When NiCu₂Pt (P4/mmm) is calculated with PET-OMat-S (machine-learned potential), the C44 is 92.60 GPa, the Voigt-Reuss-Hill Poisson ratio ν_VRH is 0.342, the polycrystalline longitudinal sound velocity is 4.587 km s⁻¹, the polycrystalline transverse sound velocity is 2.247 km s⁻¹ and the Debye temperature from elastic wave velocities is 323.2 K.

We ran DFT (r2SCAN) on SrLa₂ThN₄ (Fmm2) and found that its electron occupation of the 5d subshell per lanthanum atom is 1.5, its centre of gravity of the occupied La 5d states with respect to the top of the valence band is -1.80 eV, its electron occupation of the 4f subshell per lanthanum atom is 0.2, its centre of gravity of the occupied La 4f states with respect to the top of the valence band is -1.31 eV, its electron occupation of the 6d subshell per thorium atom is 2.0 and its centre of gravity of the occupied Th 6d states with respect to the top of the valence band is -1.92 eV.

When Sr₂P₆O₁₇ (P2₁) is calculated with DFT (r2SCAN), the n_b is 1.582, the refractive index for light polarized at θ = 29° from z and φ = 0° from x is 1.584 and the refractive index for light polarized at θ = 61° from z and φ = 180° from x is 1.590.

We ran r²SCAN + SOC on holes in Rb3ZnH5 (I4/mcm) and found that its highest power factor normalised by the relaxation time at 300 K is 4.1 ×10¹⁰ W/(m K² s), its highest power factor normalised by the relaxation time at 600 K is 10 ×10¹⁰ W/(m K² s) and its highest power factor normalised by the relaxation time at 900 K is 15 ×10¹⁰ W/(m K² s).

When AcGaIO₆ (P312) is calculated with DFT (r2SCAN), the formation energy is -1.75 eV atom⁻¹.

When CuAuSb (F4̄3m) is calculated with DFT (r2SCAN), the V/N is 19.4 Å³ per atom.

We ran DFT (r2SCAN) on SrCaMg4Pt2 (Amm2) and found that its compression modulus is 47 GPa.

When electrons in Ag2ZnSiS4 (Pmn21) is calculated with HSE06 + SOC, the highest power factor normalised by the relaxation time at 300 K is 2.0 ×10¹⁰ W/(m K² s), the highest power factor normalised by the relaxation time at 600 K is 5.3 ×10¹⁰ W/(m K² s) and the highest power factor normalised by the relaxation time at 900 K is 9.6 ×10¹⁰ W/(m K² s).

We ran r²SCAN+rVV10 on P6₃/mmc Ti₂AlC(0001) on top of Pm3̄m LaZn(111) and found that its ideal work of separation is 2.99 J m-2, its minimum interfacial distance is 2.73 Å and its CPD is 1.38 eV.

When Si on Zr's site next to interstitial F in monoclinic ZrO2 (P21/c) is calculated with hybrid DFT (HSE06) (remark: Si_Zr–F_i can rearrange into a lower defect; the host may rearrange around Si_Zr–F_i(+2); shallow levels aren't counted), the max. stable charge state is 2 e.

We ran HSEsol on Fe₅Sn (P3̄m1) and found that its DOS near E_F (about ±0.4 eV) is 0.274 states/eV per atom, its spin polarization near E_F is -20.06 % and its highest spin moment of any atom is 3.036 μB.

We ran r²SCAN+rVV10 on P63/mmc Tc(10-10) on C2/c Y2SiO5(20-1) and found that its minimum interfacial distance is 2.02 Å and its interface dipole potential is 1.60 eV.

We ran DFT (r2SCAN) on CaRh₂SiP (I4mm) and found that its calcium electric field gradient (V_zz) is -1.32 ×10²¹ V/m², its asymmetry parameter of the electric field gradient at Ca is 0.00, its magnitude of the Ca quadrupole coupling constant is 1.30 MHz, its highest Ca NQR frequency is 0.279 MHz, its rhodium electric field gradient (V_zz) is -2.03 ×10²¹ V/m² and its asymmetry parameter of the electric field gradient at Rh is 0.46.

We ran hybrid DFT (HSE06) on a disordered solid solution of CdTe₁₋ₓSeₓ (x = 0.114) (F4̄3m) and found that its theoretical band gap E_g is 1.51 eV.

We ran DFT (r2SCAN) on Y₁₁Rh₄In₉ (Cmmm) and found that its formation energy is -0.78 eV atom⁻¹.

When Au8SF6 (R-3) is calculated with DFT (r2SCAN) (remark: without LO-TO splitting), the maximum zone-center phonon frequency (no LO-TO splitting) is 394 1/cm.